Computed values

crystal; space group; theory; result
MnNbI6; P-31m; r2SCAN+rVV10; total magnetic moment 4.00 μB per formula unit
TiPt2SeTe5; P3m1; LDA; magnetic moment per formula unit 0.03 μB